Simulation summary

Cs2O7Tl2V2 (R-3m) / r2SCAN / unit cell volume (hexagonal axes, 39 atoms): 856.8 Å³ / volume per atom: 21.97 Å³
bismuth antimonate (Cmmm) / MACE-MPA-0+D3(BJ) (machine-learned potential) / unit cell volume (Z = 2): 173.7 Å³
Sc6As2Te3S (C2/m) / r2SCAN / unit cell volume: 537.4 Å³ / number of formula units Z: 2 / volume per atom: 22.39 Å³
Mo5Si2 (Pm) / r2SCAN / unit cell volume (77 atoms): 1121 Å³
Cs3SbSe4 (R3c) / r²SCAN+rVV10 / unit cell volume (hexagonal axes): 1907 Å³ / number of atoms in the cell: 48 / volume per atom: 39.72 Å³
Al2In2NP3 (Amm2) / MACE-MPA-0+D3(BJ) (machine-learned potential) / unit cell volume: 313.2 Å³ / number of atoms in the cell: 16 / volume per atom: 19.57 Å³
L10 CoPt / mBEEF / unit cell volume (Z = 1): 25.98 Å³
lithium hexatitanate (C2/m) / r2SCAN / unit cell volume (42 atoms): 520.0 Å³
Cu3Au-type Cu3Pd / HSE06+D3 / unit cell volume: 47.96 Å³ / number of atoms in the cell: 4
CCaNa4S (P-6m2) / SevenNet-l3i5 (machine-learned potential) / unit cell volume (7 atoms): 151.2 Å³
HgS (R3m) / Stillinger-Weber (force field) / unit cell volume (hexagonal axes): 753.9 Å³ / number of formula units Z: 15 / volume per atom: 25.13 Å³
In4SSe3 (P3m1) / rev-vdW-DF2 / unit cell volume (8 atoms): 235.6 Å³